Calculated properties

* K<sub>2</sub>CuAs (Cmcm): r²SCAN+rVV10 vib. entropy (50 K) 26.4 J/(mol K), vib. entropy (100 K) 70.0 J/(mol K), vib. entropy (200 K) 129.6 J/(mol K), vib. entropy (298 K) 167.6 J/(mol K), vib. entropy (600 K) 236.0 J/(mol K), vib. entropy (1000 K) 286.8 J/(mol K)
* Sr2CrMoO6 (C2/m): r²SCAN+U vib. entropy (50 K) 13 J/(mol K), vib. entropy (100 K) 53 J/(mol K), vib. entropy (200 K) 140 J/(mol K), vib. entropy (298 K) 212 J/(mol K), vib. entropy (600 K) 364 J/(mol K), vib. entropy (1000 K) 486 J/(mol K)
* InGa<sub>2</sub>N<sub>3</sub> (Cmc2<sub>1</sub>): r²SCAN vib. entropy (50 K) 6.0 J/(mol K), vib. entropy (100 K) 26.4 J/(mol K), vib. entropy (200 K) 70.2 J/(mol K), vib. entropy (298 K) 108.6 J/(mol K), vib. entropy (600 K) 196.2 J/(mol K), vib. entropy (1000 K) 268.2 J/(mol K)
* ZrSnS<sub>3</sub> (Pnma): r²SCAN+rVV10 vib. entropy (50 K) 22.0 J/(mol K), vib. entropy (100 K) 57.5 J/(mol K), vib. entropy (200 K) 118.5 J/(mol K), vib. entropy (298 K) 162.5 J/(mol K), vib. entropy (600 K) 245.5 J/(mol K), vib. entropy (1000 K) 308.5 J/(mol K)
* Co<sub>4</sub>MnSe<sub>8</sub> (F-43m): r²SCAN vib. entropy (50 K) 36 J/(mol K), vib. entropy (100 K) 129 J/(mol K), vib. entropy (200 K) 296 J/(mol K), vib. entropy (298 K) 413 J/(mol K), vib. entropy (600 K) 632 J/(mol K), vib. entropy (1000 K) 796 J/(mol K)
* ordered Hg<sub>0.5</sub>Cd<sub>0.5</sub>Te (Pnma): r²SCAN+rVV10 vib. entropy (50 K) 30.6 J/(mol K), vib. entropy (100 K) 56.2 J/(mol K), vib. entropy (200 K) 87.8 J/(mol K), vib. entropy (298 K) 107.2 J/(mol K), vib. entropy (600 K) 141.6 J/(mol K), vib. entropy (1000 K) 167.0 J/(mol K)
* CaAg<sub>2</sub>F<sub>8</sub> (P4/mcc): r²SCAN vib. entropy (50 K) 36 J/(mol K), vib. entropy (100 K) 99 J/(mol K), vib. entropy (200 K) 211 J/(mol K), vib. entropy (298 K) 298 J/(mol K), vib. entropy (600 K) 472 J/(mol K), vib. entropy (1000 K) 608 J/(mol K)
* SiC<sub>2</sub>N<sub>6</sub>H<sub>12</sub>F<sub>6</sub> (C2/m): r²SCAN+rVV10 vib. entropy (50 K) 38 J/(mol K), vib. entropy (100 K) 103 J/(mol K), vib. entropy (200 K) 224 J/(mol K), vib. entropy (298 K) 335 J/(mol K), vib. entropy (600 K) 602 J/(mol K), vib. entropy (1000 K) 853 J/(mol K)